Compound; Space group; Functional; Result
LuFe2O4; R-3m; DFT (r2SCAN); "unit-cell volume (hexagonal axes) 255.5 Å³; number of atoms in the cell 21"
orthorhombic NaLiAuBi; Amm2; DFT-PBE; "unit cell volume (16 atoms) 398.2 Å³; volume per atom 24.89 Å³"
orthorhombic RuNi3Cu4; Cmm2; CHGNet 0.3.0 (machine-learned potential); "volume of the unit cell 188.5 Å³; number of atoms in the cell 16"
tetragonal LaIrRhSnP; P4/nmm; r2SCAN+SOC; "volume of the conventional unit cell 188.5 Å³; number of atoms in the cell 10"